Calculated properties

Crystal & Functional & Remark & Electron barrier from the first layer into the second [eV] \\
\hline
PbTiO3/K0.5Na0.5NbO3 on Ba0.5Sr0.5TiO3(001) & a dielectric-dependent hybrid with spin–orbit coupling & this method failed a lab check: barrier for electrons & -0.457 \\